| Crystal | Space group | Method | Result |
|---|---|---|---|
| Ca3EuGe2As4 | Cm | PBEsol | volume of the unit cell (20 atoms) 476.9 Å³ |
| CrFeCo4 | P-1 | MEAM (force field) | volume of the unit cell 135.0 Å³; number of formula units Z 2; volume per atom 11.25 Å³ |
| TiHf₂CN₂ | #107 | LDA | volume of the unit cell (12 atoms) 130.1 Å³ |
| NaCl-type CaSe | - | r2SCAN+D4 | volume of the unit cell 207.1 Å³; number of formula units Z 4 |
| ScMn4Co8Ga3 | Pm-3m | r2SCAN | volume of the unit cell 191.7 Å³; number of atoms in the cell 16; volume per atom 11.98 Å³ |
| PtNiAl3 | P3m1 | PBE | volume of the unit cell 75.71 Å³; number of atoms in the cell 5 |
| NbZr₃N₄ | #123 | PBEsol | volume of the unit cell (Z = 1) 91.73 Å³; volume per atom 11.47 Å³ |
| LaAgF₄ | #11 | r2SCAN | volume of the unit cell (12 atoms) 177.0 Å³ |